Calculated properties

[r2SCAN with HSE06 band edges] CuNbO3 (P21/c), C on O's site, site 4e at 0.05 0.06 0.81: reorganization energy for hole capture by the q = -1 defect = 0.33 eV, mean phonon energy Eph for capture of a hole by the -1 charge state = 48 meV, lower bound on the Huang–Rhys factor S for hole capture in charge state -1 = 7.0, emission bandwidth at 300 K for hole capture by a center of charge -1 = 0.35 eV
[r2SCAN with HSE06 band edges] rutile GeO2 (P42/mnm), Ge vacancy: lattice reorganization energy λ (e⁻ capture, initial q = -1) = 0.47 eV, mean phonon energy ħω for electron capture at q = -1 = 66 meV, lower limit of the Huang-Rhys parameter for electron capture at q = -1 = 7.2
[r2SCAN with HSE06 band edges] CuMgVO4 (Cmcm), Mg on V's site (remark: further charges may be stable): reorganization energy for hole capture by the q = -2 defect = 0.25 eV, mean phonon energy Eph for capture of a hole by the -2 charge state = 48 meV, lower bound on the Huang–Rhys factor S for hole capture in charge state -2 = 5.2